formula  symmetry  functional  result
orthorhombic Fe3Se  Cmcm, orthorhombic  MACE-MPA-0 (machine-learned potential)  volume of the conventional unit cell 208.6 Å³; number of atoms in the cell 16; volume per atom 13.04 Å³
rhombohedral MgY  R-3m, rhombohedral  DFT (LDA)  unit cell volume (hexagonal axes, Z = 3) 152.8 Å³
orthorhombic Al2ScN3  Cmc2_1, orthorhombic  DFT (r2SCAN)  cell volume V 276.2 Å³; number of formula units Z 4
monoclinic NiLa2Si  P2_1/m, monoclinic  DFT (r2SCAN)  cell volume V (8 atoms) 193.0 Å³
tetragonal Ti2BaPbO6  P4/mmm, tetragonal  MACE-MPA-0 (machine-learned potential)  unit cell volume (Z = 1) 128.5 Å³; volume per atom 12.85 Å³
W7Mo  C2/m  optB88-vdW  cell volume (16 atoms) 256.1 Å³
orthorhombic Ta2CaO4  Pmm2, orthorhombic  DFT (r2SCAN)  unit cell volume (14 atoms) 175.0 Å³
tetragonal Al4Ni  I4/m, tetragonal  MEAM (force field)  unit cell volume (Z = 2) 143.8 Å³; volume per atom 14.38 Å³
Zr3Ge3N8  Imm2  r2SCAN+D3(BJ)-ATM  unit cell volume (Z = 2) 340.4 Å³
tetragonal PdRuNb6  I4/mmm, tetragonal  DFT (r2SCAN)  unit-cell volume (Z = 2) 273.1 Å³; volume per atom 17.07 Å³
LiAg2Al  Fm-3m  DFT (PBE)  unit-cell volume 255.9 Å³; number of formula units Z 4
SrGa2H2  P-3m1  DFT (PBEsol)  cell volume V (5 atoms) 75.06 Å³; volume per atom 15.01 Å³
ZrNb4VN6  R3  HISS  unit-cell volume (hexagonal axes, Z = 3) 370.2 Å³
YRu2GeSi  I4mm  DFT (PBEsol)  cell volume (10 atoms) 167.6 Å³
tetragonal CoFeBaP2  I-4m2, tetragonal  DFT (r2SCAN)  unit cell volume (Z = 2) 176.2 Å³; volume per atom 17.62 Å³
trigonal Fe5O6Cl3  P-3m1, trigonal  DFT (r2SCAN)  unit cell volume (Z = 1) 238.0 Å³
trigonal Cd3Hg3Sb2Br6  P-3m1, trigonal  r2SCAN+rVV10  unit cell volume 445.2 Å³; number of formula units Z 1; volume per atom 31.80 Å³
rock salt ScN  Fm-3m, cubic  DFT (PBEsol)  volume of the unit cell 89.46 Å³; number of formula units Z 4
Zr2TiSn2Se10  P3m1  PET-MAD-S 1.6+D3(BJ) (machine-learned potential)  volume of the unit cell 375.3 Å³; number of atoms in the cell 15
trigonal Al2Nb3HfC2  P3m1, trigonal  DFT (r2SCAN)  unit cell volume (Z = 1) 119.8 Å³
Ca2Cu(PO4)2  P-1  DFT (r2SCAN)  cell volume 168.5 Å³; number of formula units Z 1
orthorhombic Zn2CoLa  Cmcm, orthorhombic  DFT (PBE)  conventional cell volume 298.1 Å³; number of atoms in the cell 16
K3LaCl6  Fm-3m  SevenNet-0 (machine-learned potential)  volume of the unit cell (40 atoms) 1521 Å³; volume per atom 38.03 Å³
orthorhombic CuSeS  Pca2_1, orthorhombic  DFT (r2SCAN)  cell volume V (12 atoms) 212.0 Å³; volume per atom 17.67 Å³
Eu4OBr6  P63mc  r2SCAN+rVV10  cell volume (Z = 2) 609.0 Å³; volume per atom 27.68 Å³
monoclinic Mg7Si4O16H2  C2, monoclinic  AM05  unit cell volume (Z = 2) 546.4 Å³
C13H12Br2N2Zn  P-1  r2SCAN+rVV10  cell volume V 683.4 Å³; number of atoms in the cell 60
tetragonal GaLaGe  I4_1md, tetragonal  DFT (r2SCAN)  unit cell volume (Z = 4) 280.8 Å³
hexagonal Zn2PtGe  P6_3/mmc, hexagonal  PET-OMat-S (machine-learned potential)  volume of the conventional unit cell (Z = 2) 132.0 Å³; volume per atom 16.50 Å³
rhombohedral RhIr3Y2  R-3m, rhombohedral  MACE-MPA-0 (machine-learned potential)  unit cell volume (hexagonal axes) 327.8 Å³; number of atoms in the cell 18
Cs5H4  P-3m1  DFT (r2SCAN)  volume of the unit cell (9 atoms) 350.8 Å³; volume per atom 38.98 Å³
Ru2Ni  P-3m1  PET-OMat-S (machine-learned potential)  volume of the unit cell 39.00 Å³; number of atoms in the cell 3; volume per atom 13.00 Å³